PBE run on WRhB (Pnma) finished: occupied Rh d-band center = -3.61 eV